First-principles data

At the r2SCAN level, calcium metagermanate [#63] shows a unit cell volume of 208.0 Å³, a number of formula units Z of 4 and a volume per atom of 10.40 Å³.
At the r2SCAN+U level, NiScO3 [R3] shows a cell volume (hexagonal axes) of 307.2 Å³ and a number of formula units Z of 6.
At the PBEsol level, bismuth oxytelluride [#139] shows a unit cell volume of 198.8 Å³, a number of formula units Z of 2 and a volume per atom of 19.88 Å³.
According to LDA, CO2 [P42/mnm] has a cell volume V (Z = 2) of 74.05 Å³ and a volume per atom of 12.34 Å³.
According to r2SCAN+rVV10, AgFeCl3 [Cc] has a volume of the conventional unit cell (20 atoms) of 411.2 Å³.
According to LDA, WMoS4 [#59] has a cell volume V of 203.5 Å³ and a number of formula units Z of 2.
At the r2SCAN+U level, CoFe4GaO8 [R3m] shows a cell volume (hexagonal axes) of 449.8 Å³ and a number of atoms in the cell of 42.
According to PBEsol, Au2Ga [I4/mmm] has a conventional cell volume (6 atoms) of 99.81 Å³ and a volume per atom of 16.64 Å³.
According to PBEsol, HfWO4 [#7] has a volume of the unit cell (12 atoms) of 129.4 Å³.
At the PET-OMAD-S (machine-learned potential) level, Y3GaN4 [P-4m2] shows a unit-cell volume (Z = 1) of 128.0 Å³.
According to SevenNet-l3i5 (machine-learned potential), HfSnSi2O8 [#119] has a unit-cell volume (24 atoms) of 263.9 Å³.
According to r2SCAN, MgCuAs [Pnma] has a unit cell volume (24 atoms) of 390.7 Å³ and a volume per atom of 16.28 Å³.
At the PBEsol level, ThGa2 [#141] shows a unit-cell volume of 258.7 Å³ and a number of atoms in the cell of 12.
According to r2SCAN, Lu3ZrHgTl3 [#99] has a unit cell volume (Z = 1) of 192.6 Å³.
According to r2SCAN, calcium phosphide [#164] has a unit cell volume (5 atoms) of 132.6 Å³.
According to r2SCAN+rVV10, FeNb2S6 [#9] has a cell volume V of 667.6 Å³, a number of atoms in the cell of 36 and a volume per atom of 18.55 Å³.
According to HSE06, CuAl2Se3I [Cm] has a conventional cell volume of 360.4 Å³ and a number of atoms in the cell of 14.
According to PBEsol, BaAuCuZn [R3m] has a unit cell volume (hexagonal axes, 12 atoms) of 279.5 Å³.
At the r2SCAN level, LiSr4 [I4/mmm] shows a unit-cell volume of 496.0 Å³ and a number of atoms in the cell of 10.
According to r2SCAN+rVV10, magnesium sulphate [#12] has a volume of the conventional unit cell of 524.2 Å³ and a number of formula units Z of 8.
According to r2SCAN, TiGe [#123] has a unit cell volume (Z = 3) of 103.7 Å³.
At the r2SCAN level, MnFeCo4Ga2 [#160] shows a unit cell volume (hexagonal axes, Z = 6) of 552.2 Å³.
According to r2SCAN+rVV10, MgMn2Sb2 [#137] has a unit cell volume (10 atoms) of 265.2 Å³.
At the PBEsol level, Zr4LiC2Bi [#187] shows a unit cell volume of 148.1 Å³, a number of formula units Z of 1 and a volume per atom of 18.52 Å³.
According to r2SCAN, K4Zn4As2BiSb [#107] has a unit-cell volume of 647.0 Å³ and a number of atoms in the cell of 24.
According to PET-MAD-S 1.6 (machine-learned potential), La2Pt4ZnAg3 [#21] has a unit cell volume of 408.8 Å³ and a number of atoms in the cell of 20.
At the HSE06 level, BGO [#220] shows a volume of the conventional unit cell of 1193 Å³ and a number of atoms in the cell of 76.
According to LDA, L12 TiIr3 [Pm-3m] has a unit cell volume (Z = 1) of 55.27 Å³.
At the r2SCAN+rVV10 level, HfSn2Se5Te [#8] shows a volume of the unit cell (18 atoms) of 494.4 Å³.
According to HSE12s+SOC, YScAu2Ge2 [#156] has a cell volume V of 117.7 Å³ and a number of atoms in the cell of 6.
At the r2SCAN level, MnOs [#221] shows a unit cell volume (Z = 1) of 26.90 Å³ and a volume per atom of 13.45 Å³.
At the r2SCAN level, GdU2O5F [Imm2] shows a cell volume V (Z = 2) of 246.8 Å³ and a volume per atom of 13.71 Å³.